Calculated properties

According to WC, HfPdCu in P4/mmm has a conventional cell volume of 93.17 Å³ and a number of atoms in the cell of 6. At the GGA-PBEsol level, Au3Sn in P63/mmc shows a conventional cell volume (8 atoms) of 149.4 Å³ and a volume per atom of 18.68 Å³. According to GGA-PBEsol, Cd2Zn2S3Se in P3m1 has a conventional cell volume (8 atoms) of 182.2 Å³. At the LDA level, ordered Hf₀.₅Ti₀.₅Zn in P4mm, No. 99 shows a conventional cell volume (4 atoms) of 63.07 Å³. According to r²SCAN, Hf₃Ni₂Cu in P4/mmm, No. 123 has a conventional cell volume of 96.39 Å³, a number of atoms in the cell of 6 and a volume per atom of 16.07 Å³. At the r²SCAN level, La₂SiN₃ in Cmce, No. 64 shows a conventional cell volume of 718.1 Å³ and a number of formula units Z of 8. According to LDA, Sr₂TiNbO₆ in P4/mmm, No. 123 has a conventional cell volume of 121.4 Å³ and a number of formula units Z of 1. According to r²SCAN, Ca₃CuAl₃Sn₂ in P6̄2m, No. 189 has a conventional cell volume of 203.9 Å³ and a number of atoms in the cell of 9. At the r²SCAN level, Mg9PtSi10P20 in I-4 shows a conventional cell volume of 1642 Å³, a number of atoms in the cell of 80 and a volume per atom of 20.53 Å³. At the HSE level, Ti2Co in I4/mcm shows a conventional cell volume of 175.5 Å³ and a number of atoms in the cell of 12. According to HISS, Zr₂Ti₃Ir in R3̄m, No. 166 has a conventional cell volume (hexagonal axes) of 328.5 Å³ and a number of formula units Z of 3. At the LDA level, Ga2AlP3 in P3m1 shows a conventional cell volume of 120.5 Å³, a number of formula units Z of 1 and a volume per atom of 20.08 Å³.